Task: estimate the r2SCAN+rVV10 and r2SCAN result for Al2Si2O5(OH)4 [P1] (remark: signs depend on the cell's orientation).
Answer: piezoelectric tensor component e31 -0.18 C/m², piezoelectric tensor component e32 -0.27 C/m², piezoelectric tensor component e33 -0.73 C/m², piezoelectric tensor component e34 -0.21 C/m², piezoelectric tensor component e35 0.06 C/m² and piezoelectric tensor component e36 0.07 C/m²

Task: estimate the HSE06 hybrid DFT result for Ni on Zn's site in ZnAlAsSe [R3m].
Answer: E(0/-1) - E_VBM 1.36 eV and E_CBM - E(0/-1) 1.06 eV

Task: estimate the r2SCAN+rVV10 result for amorphous Hf-Si-La-O (cation ratio Hf:Si:La = 50:29:21) (remark: a learned potential made the glass).
Answer: minimum thermal conductivity κ_min at room temperature from the Cahill model 0.87 W/(m·K), high-temperature amorphous limit of thermal conductivity (Cahill–Pohl) 0.96 W/(m·K), longitudinal sound velocity v_l 4.69 km s⁻¹ and transverse sound velocity 2.51 km s⁻¹

Q: What does r2SCAN meta-GGA give for tetragonal Cu-In-Al compound Cu15InAl4 [P4/mmm]?
A: The free-carrier plasma energy without interband screening is 8.11 eV, the minimum unscreened ħω_p over polarizations is 7.48 eV, the energy of the lowest plasmon mode is 15.28 eV, the −ε_1/ε_2 at 633 nm is 3.3, the solar energy absorption of an opaque layer is 21 % and the daylight transmission at 10 nm thickness is 47 %.

Q: What does HSE06 hybrid DFT give for tetragonal Ag2InBSe4 [I-4]?
A: The electronic part of the relative permittivity (ε_el) is 7.35, the RI is 2.71, the birefringence Δn is 0.019, the optical reflectivity at photon energies below E_g is 0.213 and the high-frequency polarizability α_∞ is 30.5 Å³ per formula unit.

Q: What does r2SCAN meta-GGA give for hexagonal barium arsenide BaAs [P-6m2] (remark: without LO-TO splitting)?
A: The highest optical phonon frequency at Γ is 190 cm^-1.

Task: estimate the PBE0 result for Ge on Al's site next to interstitial O in α-Al2O3 [R-3c].
Answer: metastable E(-1/-2) - E_VBM 6.42 eV and metastable E(-2/-3) - E_VBM 6.39 eV

Task: estimate the AMSET without the carriers' screening of phonons (r2SCAN's bands fitted to HSE06's, with spin-orbit coupling) result for stannite CuZn2InS4 [I-42m].
Answer: hole mobility at 600 K (AMSET) 12 cm² V⁻¹ s⁻¹, p-type PF_max (AMSET, 600 K) 17.6 μW/(cm K²), S (AMSET, p = 10¹⁹ cm⁻³, T = 600 K) 484 μV K⁻¹, p-type zT_max at 600 K for an assumed κ_lat 0.65, AMSET hole mobility along the second-best axis at 600 K 12 cm² V⁻¹ s⁻¹ and 1/τ_POP (holes, pure crystal, 600 K) 155.2 per ps